Calculated properties

- BeZn3Te4 (beryllium zinc telluride) [P-43m]: HSE06 unit cell volume 217.6 Å³, number of atoms in the cell 8
- Pr3GaC (praseodymium gallium carbide) [Pm-3m]: PBE+U unit cell volume 131.9 Å³, number of atoms in the cell 5
- BeGa2O4 [P21/m]: r2SCAN unit-cell volume 157.2 Å³, number of formula units Z 2
- TiFeSi [Pnma]: PBEsol volume of the unit cell (Z = 4) 153.0 Å³
- ScTiSnN (scandium titanium tin nitride) [P-6m2]: BEEF-vdW volume of the conventional unit cell (Z = 2) 126.6 Å³
- Cu4Zn2Ge2S4Te3Se [P1]: PBEsol cell volume 343.2 Å³, number of formula units Z 1, volume per atom 21.45 Å³
- Ni-Cu compound NiCu [P4/nmm]: PBE conventional cell volume (Z = 2) 45.58 Å³, volume per atom 11.40 Å³
- Sr-Ag-Sn compound Sr2AgSn2 [C2/m]: r2SCAN volume of the conventional unit cell 608.0 Å³, number of formula units Z 4
- Ga3AlO6 (gallium aluminum oxide) [Cm]: PBEsol cell volume V 207.6 Å³, number of formula units Z 2
- Mg2MoO4Cl2 [Amm2]: PBE conventional cell volume (36 atoms) 1153 Å³, volume per atom 32.04 Å³
- rock-salt RbCl [Fm-3m]: LDA unit cell volume (8 atoms) 259.0 Å³
- Cu2Hg3BeAl2Te8 [P-4]: r²SCAN+rVV10 unit cell volume 464.3 Å³, number of formula units Z 1
- MnCrO4 (manganese chromium oxide) [Cmcm]: r²SCAN+rVV10 volume of the unit cell 283.7 Å³, number of atoms in the cell 24
- InAgSe2 (indium silver selenide) [P2/m]: PET-OMat-S (machine-learned potential) volume of the unit cell (Z = 2) 207.2 Å³
- TiS2 (titanium sulfide) [P-3m1]: r²SCAN+rVV10 volume of the conventional unit cell 57.69 Å³, number of atoms in the cell 3
- LaPt3B (lanthanum platinum boride) [P4mm]: HSE06 unit-cell volume 83.18 Å³, number of atoms in the cell 5